Calculated properties

Crystal	Space group	Theory	Result
Y2MoO5	P4/m	DFT-HSE06	cell volume 836.5 Å³; number of atoms in the cell 64
cesium silver indium chloride double perovskite	-	revPBE	unit cell volume (Z = 4) 1298 Å³